First-principles data

Formula  Space group  System  Functional  Surface formation energy [J m-2]
NbWB  Cmcm  (101) surface plane  r2SCAN meta-GGA  3.30